r2SCAN+rVV10 run on monoclinic GeKLuS3 in P21/m finished: occupation n_3p per K atom = 6.0, centroid of the occupied K 3p PDOS (E_VBM = 0) = -13.96 eV, occupation n_5d per Lu atom = 1.9, occupation n_4f per Lu atom = 14, centroid of the occupied Lu 4f PDOS (E_VBM = 0) = -4.32 eV, occupation n_4s per Ge atom = 1.6